- orthorhombic KNaTeS2 in Cmc2_1: r²SCAN cell volume V 537.4 Å³, number of atoms in the cell 20
- trigonal InThMo2N5 in P3: r²SCAN conventional cell volume (63 atoms) 798.2 Å³
- rhombohedral Sc5Mg2Hf2Ga4B16 in R-3m: r²SCAN volume of the unit cell (hexagonal axes) 984.8 Å³, number of atoms in the cell 87
- cubic CsRbAuI in F-43m: r²SCAN unit-cell volume (Z = 4) 676.8 Å³, volume per atom 42.30 Å³
- trigonal MgZn5SeTe5 in P3m1: PET-OMat-S (machine-learned potential) conventional cell volume 350.1 Å³, number of atoms in the cell 12, volume per atom 29.17 Å³
- orthorhombic Ca5Ga2As6 in Pbam: MACE-MPA-0 (machine-learned potential) unit cell volume 636.8 Å³, number of formula units Z 2, volume per atom 24.49 Å³
- orthorhombic ScB2YN4 in Pmm2: r²SCAN volume of the unit cell (Z = 1) 83.10 Å³
- Pt7Pd2 in P-31m: r²SCAN unit cell volume 136.6 Å³, number of formula units Z 1
- orthorhombic ZrSiO4 in Pmn2_1: MACE-MPA-0 (machine-learned potential) volume of the conventional unit cell 126.6 Å³, number of atoms in the cell 12, volume per atom 10.55 Å³
- Na2GeO3 in Cmc21: r2SCAN+rVV10 cell volume 325.4 Å³, number of atoms in the cell 24, volume per atom 13.56 Å³
- tetragonal ZrO2: SevenNet-0 (machine-learned potential) unit-cell volume (6 atoms) 70.51 Å³
- rhombohedral Rb4MgF6 in R-3c: r2SCAN+rVV10 unit cell volume (hexagonal axes, Z = 6) 1208 Å³, volume per atom 18.31 Å³
- V2Se5 in I4/mmm: PET-OMAD-S (machine-learned potential) cell volume (14 atoms) 464.3 Å³
- cubic Sc2Rh6B in Fm-3m: r²SCAN unit cell volume (36 atoms) 505.4 Å³
- cubic LiGa4GeSb3 in P-43m: r2SCAN+D4 unit cell volume 221.9 Å³, number of atoms in the cell 9
- InBPAs in P3m1: PET-MAD-S 1.6 (machine-learned potential) cell volume (4 atoms) 77.37 Å³
- trigonal Sb2Po2Se in P-3m1: r2SCAN+D4 cell volume (5 atoms) 163.4 Å³, volume per atom 32.68 Å³
- tetragonal AgBiCrMoO8 in I-4: GGA-PBE cell volume V 323.3 Å³, number of formula units Z 2
- SrB4O7 in C2: r²SCAN unit cell volume (24 atoms) 202.8 Å³, volume per atom 8.450 Å³
- monoclinic Bi2HgSe4 in C2/m: r2SCAN+rVV10 unit cell volume (14 atoms) 438.2 Å³
- cubic Mg3InSe4 in P-43m: r2SCAN+rVV10 cell volume 223.0 Å³, number of atoms in the cell 8
- Ba2ZrTiO6 in Fm-3m: LDA unit cell volume (40 atoms) 529.5 Å³
- trigonal NbWAl10 in P312: HSE06 unit cell volume 187.3 Å³, number of atoms in the cell 12
- CuBi2F8 in C2/m: SevenNet-l3i5 (machine-learned potential) unit cell volume (22 atoms) 339.7 Å³, volume per atom 15.44 Å³
- CrUSe4 in P2/m: r2SCAN+rVV10 unit-cell volume 153.2 Å³, number of formula units Z 1
- rhombohedral BaTiO3 in R3m: GGA-PBE conventional cell volume (hexagonal axes) 205.2 Å³, number of atoms in the cell 15
- hexagonal Zr6PtSb2 in P-62m: GGA-PBEsol volume of the conventional unit cell (Z = 1) 192.0 Å³, volume per atom 21.34 Å³
- cubic Cu3AsS4 in P-43m: MACE-MPA-0 (machine-learned potential) unit cell volume 149.6 Å³, number of formula units Z 1
- CrAgTe4 in P2/m: GGA-PBEsol volume of the conventional unit cell (6 atoms) 156.7 Å³, volume per atom 26.12 Å³
- Nb3W2Mo3 in Immm: GGA-PBEsol volume of the conventional unit cell 258.3 Å³, number of formula units Z 2
- trigonal PtMoSe3Te in P3m1: PBE+D3(BJ) cell volume V (6 atoms) 125.6 Å³
- trigonal TlPbSbBr6 in P312: rSCAN unit-cell volume 348.0 Å³, number of formula units Z 1, volume per atom 38.67 Å³